In1 P1, pair made of N incorporated on the P sublattice and an In-site vacancy (N_P–V_In)
functional: hybrid DFT (HSE06)
remark: N_P–v_In(+1) can rearrange into a lower defect; the host may rearrange around N_P–v_In(+1); N_P–v_In can rearrange into a lower defect; v_In can rearrange into a lower defect
binding energy of the complex for Fermi level in the middle of the gap (positive means attraction): 0.47 eV

4H-SiC (P6_3mc), pair made of B incorporated on the C sublattice and Be incorporated on the Si sublattice (B_C–Be_Si)
functional: DFT (r2SCAN)
remark: B_C–Be_Si can rearrange into a lower defect
binding energy of the complex for B_C⁰ + Be_Si⁻ ⇌ (B_C–Be_Si)⁻ (positive means attraction): 1.45 eV
binding energy of the complex for B_C⁻ + Be_Si⁻ ⇌ (B_C–Be_Si)²⁻ (positive means attraction): 0.18 eV
binding energy of the complex for B_C⁻ + Be_Si²⁻ ⇌ (B_C–Be_Si)³⁻ (positive means attraction): -1.64 eV

Ga1 N1, pair made of Sn incorporated on the Ga sublattice and a N-site vacancy (Sn_Ga–V_N)
functional: hybrid DFT (HSE06)
binding energy of the complex for Fermi level at the valence band maximum (positive means attraction): -0.54 eV
binding energy of the complex for Fermi level in the middle of the gap (positive means attraction): 0.31 eV
binding energy of the complex for Fermi level at the conduction band minimum (positive means attraction): 1.54 eV
binding energy of the complex for neutral pair from neutral constituents (positive means attraction): 1.54 eV

monoclinic HfO2 (P21/c), Zr on Hf's site next to a vacancy of Hf
functional: DFT (r2SCAN)
remark: the host may rearrange around Zr_Hf–v_Hf(0); the host may rearrange around v_Hf(0)
binding energy of the complex for Zr_Hf⁰ + V_Hf⁰ ⇌ (Zr_Hf–V_Hf)⁰ (positive means attraction): 0.04 eV

2H-WSe2, pair made of H at an interstitial site and H at an interstitial site (H_i–H_i)
functional: DFT (r2SCAN)
binding energy of the complex for H_i⁺ + H_i⁺ ⇌ (H_i–H_i)²⁺ (positive means attraction): -0.34 eV
binding energy of the complex for H_i⁰ + H_i⁰ ⇌ (H_i–H_i)⁰ (positive means attraction): 1.77 eV

Si, pair made of substitutional B and substitutional Pt (B_Si–Pt_Si)
functional: hybrid DFT (HSE06)
binding energy of the complex for B_Si⁻ + Pt_Si²⁺ ⇌ (B_Si–Pt_Si)⁺ (positive means attraction): 0.65 eV
binding energy of the complex for B_Si⁻ + Pt_Si⁺ ⇌ (B_Si–Pt_Si)⁰ (positive means attraction): 0.43 eV
binding energy of the complex for B_Si⁻ + Pt_Si⁰ ⇌ (B_Si–Pt_Si)⁻ (positive means attraction): 0.09 eV

rutile GeO2, pair made of Si incorporated on the Ge sublattice and a Ge-site vacancy (Si_Ge–V_Ge)
functional: PBE0
remark: Si_Ge–v_Ge can rearrange into a lower defect; v_Ge can rearrange into a lower defect
binding energy of the complex for Si_Ge⁰ + V_Ge²⁻ ⇌ (Si_Ge–V_Ge)²⁻ (positive means attraction): 0.19 eV
binding energy of the complex for Si_Ge⁰ + V_Ge³⁻ ⇌ (Si_Ge–V_Ge)³⁻ (positive means attraction): 0.31 eV

beta-Si3N4, pair made of C incorporated on the Si sublattice and Mg incorporated on the Si sublattice (C_Si–Mg_Si)
functional: DFT (r2SCAN)
binding energy of the complex for C_Si⁰ + Mg_Si⁰ ⇌ (C_Si–Mg_Si)⁰ (positive means attraction): 2.11 eV
binding energy of the complex for C_Si⁰ + Mg_Si⁻ ⇌ (C_Si–Mg_Si)⁻ (positive means attraction): 1.26 eV
binding energy of the complex for C_Si⁰ + Mg_Si²⁻ ⇌ (C_Si–Mg_Si)²⁻ (positive means attraction): 0.51 eV